Computed values

At the PET-OMAD-S (machine-learned potential) level, HfZr₂TiO₈ (#3) shows a conventional cell volume of 160.3 Å³, a number of formula units Z of 1 and a volume per atom of 13.36 Å³.
According to optB86b-vdW, beryllium monosulfide (#164) has a unit cell volume (Z = 2) of 62.92 Å³ and a volume per atom of 15.73 Å³.
At the r2SCAN+D3(BJ)-ATM level, Ta₃Nb₃Pt₂ (#25) shows a volume of the unit cell of 137.0 Å³ and a number of formula units Z of 1.
At the PET-OMat-S (machine-learned potential) level, Mg₃Zn₃S₂Te₃Se (#8) shows a cell volume V of 650.6 Å³ and a number of atoms in the cell of 24.
According to r2SCAN+rVV10, lithium borofluoride (#148) has a cell volume (hexagonal axes) of 361.1 Å³ and a number of formula units Z of 6.
According to r2SCAN+U+rVV10, Cs2TlCrCl6 (Fm-3m) has a unit cell volume of 1209 Å³ and a number of formula units Z of 4.
According to r2SCAN, MgCoO₂ (#123) (remark: not the ground state) has a unit cell volume of 37.26 Å³ and a number of formula units Z of 1.
According to HSE06, Y₃NbO₇ (#62) has a unit-cell volume of 579.9 Å³, a number of atoms in the cell of 44 and a volume per atom of 13.18 Å³.
According to PBEsol, GaAlPSb (#17) has a cell volume (8 atoms) of 194.2 Å³ and a volume per atom of 24.27 Å³.
At the r2SCAN+rVV10 level, MgSc₂HfTe₆ (#43) shows a conventional cell volume (80 atoms) of 2383 Å³.
According to r2SCAN, Zr8FeGa2 (C2/m) has a cell volume of 455.2 Å³ and a number of formula units Z of 2.
At the MACE-MPA-0 (machine-learned potential) level, Mg₂CrMoO₈ (#119) shows a cell volume V (Z = 2) of 299.6 Å³.
According to LDA, TiTaSi₄ (#22) has a unit cell volume of 332.9 Å³ and a number of atoms in the cell of 24.
According to PBEsol, LaZnSnO (#129) has a unit cell volume (Z = 2) of 169.1 Å³.
According to PBE, MnGeN2 (P3m1) (remark: not the ground state) has a unit-cell volume of 45.18 Å³, a number of formula units Z of 1 and a volume per atom of 11.30 Å³.
According to r2SCAN, La₆Mg₂₃Te (#225) has a cell volume of 3173 Å³ and a number of atoms in the cell of 120.